DFT results

| formula | symmetry | case | theory | result |
|---|---|---|---|---|
| Hf2PdN | Cmcm | +3% uniaxial strain along [100] | r2SCAN meta-GGA | mean atomic volume 15.2 Å^3/atom |
| K4PaPu3O12 | Im-3m | - | r2SCAN+U | abs(m_spin) on Pu (SOC) 2.59 Bohr magnetons |